{"compound": "K₃TlU₂Te₆", "space_group": "C2/m", "method": "r2SCAN+rVV10", "electron mass (along b) [m_e]": 29, "electron mass (at 23° from the normal to the ab plane) [m_e]": 44}
{"compound": "Ru₂Pt₃Ag₃", "space_group": "Pmm2", "method": "hybrid DFT (HSE06)", "density of states within about 0.2 eV of the Fermi level [states/eV per atom]": 0.392, "spin polarisation near the Fermi level [%]": -44.87, "largest spin moment on one atom [μB]": 2.418}
{"compound": "MgMn₂O₄", "space_group": "Cm", "method": "r2SCAN+U", "electron mass (along b) [m_e]": 1.1, "electron mass (at 24° from the normal to the ab plane) [m_e]": 1.9, "electron mass (at 4° from [10−1]) [m_e]": 4.9}
{"compound": "NaZn4As3", "space_group": "R-3m", "system": "holes", "method": "r2SCAN+SOC", "remark": "The undoped crystal's own electrons and holes change the coefficient by 10 μV/K or more up to 10¹⁹ per cm³ at 600 K and up to 10²⁰ at 900 K, and the second set's often at heavier doping and lower temperature too. Those values, of which some even have their sign reversed, hang on the gap, and on giving electrons and holes the same relaxation time. r2SCAN usually makes a gap too narrow. HSE06 gives these bands a gap of 0.66 eV", "Seebeck coefficient at 300 K (doping 1e+18 per cm³) [μV/K]": 358, "Seebeck coefficient at 300 K (doping 1e+19 per cm³) [μV/K]": 187, "Seebeck coefficient at 300 K (doping 1e+20 per cm³) [μV/K]": 90, "Seebeck coefficient at 300 K (doping 1e+21 per cm³) [μV/K]": 23}